Computed values

rhombohedral Bi2Te3(0001) covered by hexagonal Si3N4(10-10), lattice match 2 by r2SCAN+rVV10 with HSE06 band edges -> valence band offset of Si3N4 with respect to Bi2Te3 -1.16 eV, conduction band offset of Si3N4 with respect to Bi2Te3 4.37 eV
orthorhombic MoN4Zn3 (space group No. 31) by r2SCAN+rVV10 -> G 63 GPa, Young's modulus 168 GPa
tetragonal CuSb2Ti5 (space group No. 140), (110) slab, outermost layer a half layer of Ti2Sb2, subsurface 2 Ti by r2SCAN -> surface energy σ 1.35 J/m²
rhombohedral InS6Sc3 (space group No. 146), Cr-for-Sc substitution, site 3a at 0 0 0.2 by r2SCAN with HSE06 band edges -> (2+/+) defect level above the top of the valence band 0.10 eV, (2+/+) defect level below the bottom of the conduction band 2.30 eV, (+/0) defect level above the top of the valence band 0.23 eV, (+/0) defect level below the bottom of the conduction band 2.17 eV, (0/-) defect level above the top of the valence band 2.11 eV, (0/-) defect level below the bottom of the conduction band 0.29 eV
triclinic Be2(BO3)(OH)·H2O (space group No. 1), n-type conduction by r2SCAN + SOC -> Seebeck coefficient at 900 K and a carrier concentration of 1e+18 cm⁻³ -558 uV/K, Seebeck coefficient at 900 K and a carrier concentration of 1e+19 cm⁻³ -361 uV/K, Seebeck coefficient at 900 K and a carrier concentration of 1e+20 cm⁻³ -175 uV/K
monoclinic AgO6Ta2 (space group No. 12) by HSE06 -> calculated band gap 1.81 eV
tetragonal BaNd2S5Zn (space group No. 140) by r2SCAN -> ω_max 399 cm^-1, frequency of the highest longitudinal optical (LO) mode at the Γ point 399 cm^-1, phonon band centre 168 cm^-1, Debye temp. (from avg. phonon frequency) 322 K, largest phonon band gap 54 cm^-1, E_ZPE 31.2 meV/atom
tetragonal CaMg6MnO8 (space group No. 123) by r2SCAN + SOC -> magnetocrystalline anisotropy K 0.044 MJ/m³, magneto-crystalline anisotropy energy E_MCA 0.045 meV per magnetic atom
NiCl6F2 (space group C2/m) by r2SCAN+U+rVV10 -> average volume per atom 20.2 Å³/atom
monoclinic FeNi2Te4 (space group No. 12), +2% biaxial strain in the (001) plane by r2SCAN+rVV10 -> density of electronic states g(E) within roughly 0.2 eV on either side of the Fermi level 0.712 states/eV per atom, elastic strain energy 8.088 meV/atom, avg. in-plane stress (+ = tension) 3.199 GPa
fluorite-type AuGa2 by r2SCAN -> ħω_max 23 meV
monoclinic GeMgS3 (space group No. 14) by r2SCAN+rVV10 -> modulus of the germanium nuclear quadrupole coupling e²Qq/h 15.5 MHz, highest-frequency Ge NQR line 2.42 MHz
tetragonal Au4Pd5V (space group No. 123) by r2SCAN -> V–Pd nearest-neighbor distance 2.67 angstrom, closest Au–Au contact distance 2.82 angstrom, closest Pd–Pd contact distance 2.82 angstrom
orthorhombic GeNiU (space group No. 62) by r2SCAN -> E_form -0.52 eV per atom
wurtzite GaN (space group P63mc), Mn on Ga's site next to O on N's site by HSE06 -> pair binding energy (E_F at the VBM, > 0 is attractive) -0.66 eV, pair binding energy (E_F at midgap, > 0 is attractive) 0.91 eV, pair binding energy (E_F at the CBM, > 0 is attractive) 0.91 eV, pair binding energy (neutral pair from neutral constituents, > 0 is attractive) 2.51 eV
orthorhombic F7K2Ta (space group No. 62) by r2SCAN -> effective mass of holes in the b direction 11 m₀
rhombohedral AlGaSSe2 (space group No. 160) by rVV10 -> Voigt–Reuss–Hill shear modulus 20.17 GPa, Hill-averaged Young's modulus 51.76 GPa, elastic constant C11 104.2 GPa, elastic constant C12 35.41 GPa, elastic constant C13 12.65 GPa
monoclinic Cl5FNa6 (space group No. 12) by HSE06 -> calculated lowest direct bandgap 6.34 eV, calculated band gap in the presence of spin-orbit coupling 6.31 eV
orthorhombic AlCuZn2 (space group No. 65) by HSE06 (remark: doubtful: it includes the strain energy of another functional's geometry) -> E_form 0.00 eV per atom
Zn6Ti13O32 (space group P2/m) by HSE06 -> average volume per atom 10.9 Å³/atom
monoclinic CrI6Sb (space group No. 5) by r2SCAN+U+rVV10 -> absolute difference between majority- and minority-spin VBM energies 0.12 eV, conduction band edge splitting ΔE_c between spin channels 1.59 eV
monoclinic HgRb2SeTe (space group No. 11) by r2SCAN+rVV10 -> EFG V_zz (Te) 31.9 ×10²¹ V/m², electric field gradient asymmetry η at the tellurium nucleus 0.96, EFG V_zz (Se) 35.1 ×10²¹ V/m², electric field gradient asymmetry η at the selenium nucleus 0.32
F-43m AlAs(110) on P63mc InN(11-20) by r2SCAN+rVV10 with HSE06 band edges -> valence band offset of AlAs with respect to InN 0.77 eV, conduction band offset of AlAs with respect to InN 2.06 eV
In4Al3P3As4 (space group Cm), Ge substituting for Al (site 2 of 3), 1 in 9 by LDA (remark: doubtful: it includes the strain energy of another functional's geometry) -> substitutional energy 1.70 eV